Simulation summary

With DFT-r2SCAN, we obtain for HfTa4N3 (R-3m) (partner: GaN(10-10)) a r²SCAN work of adhesion Wad with GaN(10−10) of 2.55 J m⁻², a wetting ratio on GaN(10−10) (r2SCAN) of 0.49 and an interfacial excess energy per unit area in contact with GaN(10−10) at the r²SCAN level of 1.92 J m⁻².